DFT results

Task: estimate the PBEsol+DMFT result for monoclinic CoRh<sub>2</sub>Ti in C2/m, No. 12.
Answer: electronic heat capacity coefficient γ 14.300 mJ/(mol K²)

Q: What does PBEsol+DMFT give for tetragonal rutile vanadium(IV) oxide (VO2) (+3% shear, axes [001] and [100])?
A: The electronic heat capacity coefficient γ is 21.135 mJ/(mol K²).

Q: What does PBEsol+DMFT give for orthorhombic PdNi<sub>3</sub>La<sub>2</sub>As<sub>4</sub> in C222, No. 21?
A: The electronic heat capacity coefficient γ is 10.98 mJ/(mol K²).

Task: estimate the PBEsol+DMFT result for tetragonal PbAlMn in P4/nmm, No. 129 (at the lattice parameters of MnAlGe).
Answer: electronic heat capacity coefficient γ 49.35 mJ/(mol K²)

Task: estimate the PBEsol+DMFT result for tetragonal Ga<sub>2</sub>CoFeRe<sub>2</sub>Mo<sub>2</sub> in P-4m2, No. 115.
Answer: electronic heat capacity coefficient γ 20.560 mJ/(mol K²)

Q: What does PBEsol+DMFT give for trigonal Co<sub>5</sub>Ir<sub>2</sub>Ag<sub>3</sub> in P3m1, No. 156?
A: The electronic heat capacity coefficient γ is 124.8 mJ/(mol K²).

Task: estimate the PBEsol+DMFT result for the (111) surface of RhNi3 in Pm-3m (4.1 Å film).
Answer: electronic heat capacity coefficient γ 74.36 mJ/(mol K²)

Q: What does PBEsol+DMFT give for rhombohedral CuAgBr<sub>6</sub> in R-3, No. 148?
A: The electronic heat capacity coefficient γ is 4.952 mJ/(mol K²).